Computed values

| Compound | Space group | Theory | Result |
|---|---|---|---|
| Au5Ti | Cmmm | PBEsol+SOC | electronic density of states near the Fermi level (within about 0.2 eV) 0.762 states/eV per atom; maximum atom-resolved spin moment 0.407 μ_B; maximum absolute local orbital moment 0.013 μ_B |
| AlScSi2O7 | C2 | MACE-MPA-0 (machine-learned potential) | lowest zone-center optical phonon frequency (negative if imaginary) 104.5 cm^-1 |